First-principles data

HSE06 fit to orders gives FeTlTe2 in Fdd2 (transition: Néel) a mean-field T_N from exchange constants fitted to magnetic orderings in HSE06 of 1690 K, a paramagnetic Curie temperature θp by energy-mapping analysis with HSE06 of -862 K, a magnon bandwidth W from a fit to HSE06 energies of magnetic configurations of 308 meV and a magnon velocity from HSE06 energy mapping of 91.8 km s⁻¹.